Computed values

At the r²SCAN level, trigonal SnGaBaH in P3̄m1 shows a heat of formation of -0.61 eV atom⁻¹.
According to r2SCAN+D4, monoclinic BiYLi₂I₆ in P2₁/m has a D_calc of 4.88 g/cm3 and a decomposition energy ΔEd (compound minus competing phases) of 49 meV/atom.
According to DD-RSH-CAM, tetragonal BeLiPO₄ in I4̄ has an offset of the lowest direct gap above the band gap calculated with DD-RSH-CAM of 0.51 eV.
According to GGA-PBE, antifluorite K₂Se in Fm3̄m has a computed smallest valence-to-conduction band separation at the same k-point of 2.20 eV.
At the PET-MAD-S 1.6 (machine-learned potential) level, GaBP2 in P-4m2 (-1.5% biaxial strain in the (001) plane, other dimensions held) shows a total energy per atom referenced to zero strain of 6.111 meV/atom and a mean biaxial stress (tension positive) of -4.334 GPa.
At the r²SCAN level, NiAs-type NiSe (NM calculation) shows a heat of formation of -0.26 eV atom⁻¹. In experiments on NiSe (phase not stated), the formation enthalpy is -14.1 kcal/mol, or -0.306 eV/atom (298 K).
According to DFT-LDA, the (110) surface of ZrTiSi4 in F222 (6.4 Å film) has an average DOS within approximately ±0.2 eV of the Fermi level of 0.552 states/eV per atom.
According to HSE, monoclinic SnZrSe₄ in P2/m has a computed VBM–CBM gap of 0.00 eV.
At the r2SCAN+U level, monoclinic Al₂VO₈P in C2 shows an atomic volume of 16.2 Å^3/atom.
At the r2SCAN+rVV10 level, monoclinic Tl₄GeS₄ in Cc shows a D_calc of 6.88 g/cm3, a decomposition energy ΔEd (compound minus competing phases) of -25 meV/atom and a cohesive energy of 3.36 eV atom⁻¹. As measured, Tl4GeS4 (monoclinic) has a density of 6.84 g/cm³ (X-ray density).
At the PBE+rVV10L level, a sheet of 3R-MoSSe in R3m (1-layer slab) shows a cleavage energy of 0.32 J/m2.
At the AM05 level, BaCu2S2 in I4/mmm (+3% biaxial strain in the (001) plane, other dimensions held) shows a total energy per atom referenced to zero strain of 16.28 meV/atom and a mean biaxial stress (tension positive) of 4.335 GPa.